{"formula": "GaAu4Ag3", "sg": "I4/mmm", "xc": "r²SCAN", "average net Bader charge per Ag atom [e]": 0.20, "average net Bader charge per Au atom [e]": -0.30, "average net Bader charge per Ga atom [e]": 0.63}
{"formula": "MoMgO4", "sg": "P2/c", "xc": "r²SCAN", "average net Bader charge per Mg atom [e]": 1.78, "average net Bader charge per Mo atom [e]": 2.87, "average net Bader charge per O atom [e]": -1.16}
{"formula": "Ag5Mg7Ca", "sg": "Imm2", "xc": "r²SCAN", "average net Bader charge per Ca atom [e]": 1.36, "average net Bader charge per Mg atom [e]": 1.21, "average net Bader charge per Ag atom [e]": -1.97}
{"formula": "V2MnBr6", "sg": "C2/m", "xc": "r2SCAN+U+rVV10", "average net Bader charge per Mn atom [e]": 1.35, "average net Bader charge per V atom [e]": 1.34, "average net Bader charge per Br atom [e]": -0.67}
{"formula": "Al3PtMg3Si2", "sg": "P-62m", "xc": "r²SCAN", "average net Bader charge per Mg atom [e]": 1.62, "average net Bader charge per Pt atom [e]": -4.27, "average net Bader charge per Al atom [e]": 1.67, "average net Bader charge per Si atom [e]": -2.80}
{"formula": "Zn5Ni4Fe", "sg": "P4/mmm", "xc": "r²SCAN", "average net Bader charge per Fe atom [e]": 0.13, "average net Bader charge per Ni atom [e]": -0.23, "average net Bader charge per Zn atom [e]": 0.16}
{"formula": "Cs2NaWCl6", "sg": "Fm-3m", "xc": "r2SCAN+U+rVV10", "average net Bader charge per Cs atom [e]": 0.88, "average net Bader charge per Na atom [e]": 0.89, "average net Bader charge per W atom [e]": 1.82, "average net Bader charge per Cl atom [e]": -0.74}
{"formula": "LiAlN4H8", "sg": "P21/c", "xc": "r2SCAN+rVV10", "average net Bader charge per Li atom [e]": 0.89, "average net Bader charge per Al atom [e]": 2.50, "average net Bader charge per N atom [e]": -1.55, "average net Bader charge per H atom [e]": 0.35}
{"formula": "AlGd3O", "sg": "Pm-3m", "xc": "r²SCAN", "average net Bader charge per Gd atom [e]": 1.11, "average net Bader charge per Al atom [e]": -1.84, "average net Bader charge per O atom [e]": -1.50}
{"formula": "CoCdF6", "sg": "R-3", "xc": "r2SCAN+U", "average net Bader charge per Cd atom [e]": 1.59, "average net Bader charge per Co atom [e]": 2.02, "average net Bader charge per F atom [e]": -0.60}
{"formula": "Pt2ScY", "sg": "Amm2", "xc": "r²SCAN", "average net Bader charge per Y atom [e]": 1.74, "average net Bader charge per Sc atom [e]": 1.67, "average net Bader charge per Pt atom [e]": -1.71}
{"formula": "C18H30F2O2P2", "sg": "P-1", "xc": "r2SCAN+rVV10", "average net Bader charge per C atom [e]": -0.05, "average net Bader charge per H atom [e]": 0.06, "average net Bader charge per P atom [e]": 1.49, "average net Bader charge per O atom [e]": -1.19, "average net Bader charge per F atom [e]": -0.69}
{"formula": "Hf3Pd2ZnAl3", "sg": "P-62m", "xc": "r²SCAN", "average net Bader charge per Hf atom [e]": 1.59, "average net Bader charge per Pd atom [e]": -2.56, "average net Bader charge per Zn atom [e]": -2.47, "average net Bader charge per Al atom [e]": 0.94}
{"formula": "CuMn2(AsO4)2", "sg": "P-1", "xc": "r2SCAN+U", "average net Bader charge per Cu atom [e]": 1.24, "average net Bader charge per Mn atom [e]": 1.59, "average net Bader charge per As atom [e]": 2.82, "average net Bader charge per O atom [e]": -1.26}
{"formula": "ScLaO3", "sg": "R-3c", "xc": "r²SCAN", "average net Bader charge per La atom [e]": 2.12, "average net Bader charge per Sc atom [e]": 2.07, "average net Bader charge per O atom [e]": -1.40}
{"formula": "HfCu2RbCl8", "sg": "P-1", "xc": "r2SCAN+U+rVV10", "average net Bader charge per Rb atom [e]": 0.89, "average net Bader charge per Cu atom [e]": 0.83, "average net Bader charge per Hf atom [e]": 2.50, "average net Bader charge per Cl atom [e]": -0.63}
{"formula": "SnAlZnSc", "sg": "Pmmm", "xc": "r²SCAN", "average net Bader charge per Sc atom [e]": 1.35, "average net Bader charge per Zn atom [e]": -0.42, "average net Bader charge per Al atom [e]": 0.07, "average net Bader charge per Sn atom [e]": -1.00}
{"formula": "BiAgTl2Br6", "sg": "P21/c", "xc": "r2SCAN+rVV10", "average net Bader charge per Tl atom [e]": 0.71, "average net Bader charge per Ag atom [e]": 0.56, "average net Bader charge per Bi atom [e]": 1.49, "average net Bader charge per Br atom [e]": -0.58}
{"formula": "BaLaBiCuO5", "sg": "P4mm", "xc": "r2SCAN+U", "average net Bader charge per Ba atom [e]": 1.55, "average net Bader charge per La atom [e]": 2.15, "average net Bader charge per Bi atom [e]": 1.81, "average net Bader charge per Cu atom [e]": 1.07, "average net Bader charge per O atom [e]": -1.32}
{"formula": "SnBa3Cl8", "sg": "I4/mmm", "xc": "r2SCAN+rVV10", "average net Bader charge per Ba atom [e]": 1.62, "average net Bader charge per Sn atom [e]": 1.41, "average net Bader charge per Cl atom [e]": -0.78}
{"formula": "Cu3PtY3", "sg": "Imm2", "xc": "r²SCAN", "average net Bader charge per Y atom [e]": 1.62, "average net Bader charge per Pt atom [e]": -1.68, "average net Bader charge per Cu atom [e]": -1.06}
{"formula": "Th2Cs2S5", "sg": "Cmce", "xc": "r2SCAN+rVV10", "average net Bader charge per Cs atom [e]": 0.80, "average net Bader charge per Th atom [e]": 2.35, "average net Bader charge per S atom [e]": -1.26}
{"formula": "La8C8Cl5", "sg": "P21/c", "xc": "r²SCAN", "average net Bader charge per La atom [e]": 1.69, "average net Bader charge per C atom [e]": -1.17, "average net Bader charge per Cl atom [e]": -0.84}
{"formula": "InPtIrMg", "sg": "F-43m", "xc": "r²SCAN", "average net Bader charge per Mg atom [e]": 1.64, "average net Bader charge per Ir atom [e]": -1.27, "average net Bader charge per Pt atom [e]": -1.21, "average net Bader charge per In atom [e]": 0.84}